First-principles data

| Compound | Space group | Method | Unit-cell volume [Å³] | Number of formula units Z |
|---|---|---|---|---|
| CoGaAl2 | Cmcm | HSE06 | 222.2 | 4 |